First-principles data

When AuAg5Sr6 (Cmmm) is calculated with r2SCAN, the energy above hull is 60 meV/atom, the cohesive energy is 2.70 eV/atom, the states at Fermi level is 0.82 per eV per atom, the unenhanced Sommerfeld coefficient is 23.3 mJ/(mol K²), the density is 5.98 g/cm³ and the formation energy with spin-orbit coupling is -0.319 eV/atom. We ran r2SCAN on Zn2Ir4Ba3 (C2/m) and found that its energy above hull is 60 meV/atom, its cohesive energy is 4.47 eV/atom, its states at Fermi level is 0.60 per eV per atom, its unenhanced Sommerfeld coefficient is 12.78 mJ/(mol K²), its density is 9.96 g/cm³ and its formation energy with spin-orbit coupling is -0.299 eV/atom. We ran r2SCAN on B19 IrW and found that its energy above hull is 0.0 meV/atom, its cohesive energy is 7.85 eV/atom, its states at Fermi level is 0.59 per eV per atom, its unenhanced Sommerfeld coefficient is 2.80 mJ/(mol K²), its density is 20.99 g/cm³ and its formation energy with spin-orbit coupling is -0.298 eV/atom. We ran r2SCAN on BiSn4In5 (P4/mmm) and found that its energy above hull is 130 meV/atom, its cohesive energy is 2.62 eV/atom, its states at Fermi level is 0.49 per eV per atom, its unenhanced Sommerfeld coefficient is 11.5 mJ/(mol K²), its density is 7.65 g/cm³ and its formation energy with spin-orbit coupling is 0.114 eV/atom. We ran r2SCAN on MnY6S8 (Fm-3m) and found that its energy above hull is 44 meV/atom, its cohesive energy is 5.62 eV/atom, its states at Fermi level is 0.24 per eV per atom, its unenhanced Sommerfeld coefficient is 8.7 mJ/(mol K²) and its density is 4.24 g/cm³. When InAg2S3 (Cc) is calculated with r2SCAN, the energy above hull is 78 meV/atom, the cohesive energy is 3.17 eV/atom, the states at Fermi level is 0.57 per eV per atom, the unenhanced Sommerfeld coefficient is 7.98 mJ/(mol K²) and the density is 4.93 g/cm³. When Ag3PtSc4 (P4/mmm) is calculated with r2SCAN, the energy above hull is 34 meV/atom, the cohesive energy is 4.33 eV/atom, the states at Fermi level is 0.66 per eV per atom, the unenhanced Sommerfeld coefficient is 12.56 mJ/(mol K²), the density is 7.50 g/cm³ and the formation energy with spin-orbit coupling is -0.532 eV/atom. We ran r2SCAN on Zn3CuPd2 (P4/mmm) and found that its energy above hull is 15 meV/atom, its cohesive energy is 3.17 eV/atom, its states at Fermi level is 0.26 per eV per atom, its unenhanced Sommerfeld coefficient is 3.72 mJ/(mol K²) and its density is 9.73 g/cm³.